Rb3Y(AsO4)2 (space group P-3m1); DFT-r2SCAN; bandgap (r2SCAN, SOC not included) 4.67 eV
tetragonal Mg30CdZnO32 (space group P4/mmm); DFT-r2SCAN; bandgap (r2SCAN, SOC not included) 4.76 eV